Simulation summary

Ta-Nb-Zn compound Ta2NbZn (space group P4/mmm); r²SCAN; ε″ (interband, 3 eV) 18; ε″ (interband, 5 eV) 12
Pd8Sb2Te (space group C2/m); r²SCAN; ε″ (interband, 0.5 eV) 101; ε″ (interband, 0.75 eV) 55; ε″ (interband, 1 eV) 39; ε″ (interband, 1.25 eV) 27; ε″ (interband, 1.5 eV) 19; ε″ (interband, 2 eV) 13